r2SCAN+rVV10 run on ILuSe (space group Pmmn, #59) finished: volume = 33.3 Å³/atom
r2SCAN run on Ca2Rh3 (space group Cmce) finished: volume = 20.3 Å³/atom